La₈MgAg₂ (C2/m) by DFT-r2SCAN => bandwidth of hyperbolic dispersion 0.00 eV, mean ε2 over 800–2500 nm (interband only, no Drude term) 53
Rb₂NbCl₆ (I4/mmm) by r2SCAN+rVV10 => Nb NQCC (absolute value) 88.5 MHz, frequency of the uppermost Nb NQR line 14.7 MHz
(1 1 0)-oriented FeCo₃Ga₂ surface (P4/mmm), FeCo₃Ga₂ termination above FeCo₃Ga₂ by DFT-r2SCAN => sphere-integrated magnetic moment of the topmost iron atoms 3.11 μB, sphere-integrated magnetic moment of the topmost cobalt atoms 1.61 μB
BaSeBr (Immm), [010] axis strained by -4.5%, remaining dimensions unchanged by DFT-PBEsol (remark: without LO-TO splitting) => maximum zone-center phonon frequency (no LO-TO splitting) 263 cm-1
Pd₅In₇ (I4mm) by DFT-r2SCAN => crystallographic density Dx 9.020 g/cm³, avg. NN distance rNN 2.716 angstrom, lattice parameter a 8.775 angstrom, lattice parameter c 6.388 angstrom, mean distance between the In site and its first-shell neighbors 2.876 angstrom
RbTeS3 (P-1) by r2SCAN+rVV10 => 44 component of the elastic stiffness tensor in Voigt notation 9.2 GPa, 55 component of the elastic stiffness tensor in Voigt notation 8.5 GPa, 66 component of the elastic stiffness tensor in Voigt notation 8.7 GPa, 14 component of the elastic stiffness tensor in Voigt notation -0.2 GPa, 15 component of the elastic stiffness tensor in Voigt notation 2.0 GPa, 16 component of the elastic stiffness tensor in Voigt notation -2.4 GPa
MgCd₂AsClI₂ (Pm) by r2SCAN+D3(BJ) => mean high-frequency relative permittivity 4.622, static refractive index n(0) averaged over directions 2.150
BaHfOS₂ (P4/mmm) by DFT-r2SCAN => electric field gradient (EFG) Vzz at barium nuclei 3.19 ×10²¹ V/m², quadrupole asymmetry parameter for barium 0.00, Ba NQCC (absolute value) 18.2 MHz, frequency of the uppermost Ba NQR line 9.09 MHz, electric field gradient (EFG) Vzz at hafnium nuclei -60.6 ×10²¹ V/m², quadrupole asymmetry parameter for hafnium 0.00
Ga₂Te₅ (Cc) by r2SCAN + spin-orbit coupling (remark: The undoped crystal's own electrons and holes change the coefficient by 10 μV/K or more up to 10¹⁹ per cm³ at 900 K, and the second set's often at heavier doping and lower temperature too. Those values hang on the gap, and on giving electrons and holes the same relaxation time. r2SCAN usually makes a gap too narrow. HSE06 gives these bands a gap of 1.11 eV) => thermopower S (undoped, best-conducting direction, 600 K) -317 μV K⁻¹, thermopower S (undoped, best-conducting direction, 900 K) -226 μV K⁻¹, 600 K undoped thermopower along the axis of second-highest σ 180 μV K⁻¹, 900 K undoped thermopower along the axis of second-highest σ 159 μV K⁻¹, Seebeck coeff. (intrinsic, 3rd most conductive direction, 600 K) 232 μV K⁻¹, Seebeck coeff. (intrinsic, 3rd most conductive direction, 900 K) 158 μV K⁻¹
Y₂O₂(CO₃) (Cmcm) by DFT-r2SCAN => average self-force constant of Y 219 N/m, average self-force constant of C 914 N/m, average self-force constant of O 312 N/m
AgRuO₃ (R-3c) by DFT-HSE06 => calculated band-gap energy 1.7 eV
CaY3Au2 (Pmc21) by DFT-r2SCAN => ΔEf -0.7 eV/atom
NaSeH (R3m) by DFT-r2SCAN => in-plane (ab) electron effective mass 0.27 m₀, electron effective mass me* along the c direction 0.34 m₀
Mg₅(BO₃)₃F (Pnma), substitutional S impurity at the F site by r2SCAN with HSE06 band edges (remark: further charges may be stable) => full width at half maximum of the emission band at 300 K for electron capture at charge 0 0.80 eV
TcMn₂C (Pnma) by DFT-PBEsol => B0 336 GPa
YbZn₂As₂ (P-3m1) by HSE06 + spin-orbit coupling => ni(300 K) 3.8e+14 cm^-3, ni(600 K) 3e+17 cm^-3, ni(900 K) 4.6e+18 cm^-3